Calculated properties

monoclinic CaLaMnFeO6 (space group Pc)
functional: r²SCAN+U
net magnetic moment: 8.0 μB/formula unit

ErCoAgB2 (space group I-4m2)
functional: PBE
remark: another spin order may be lower
total spin moment per formula unit: 2.49 μB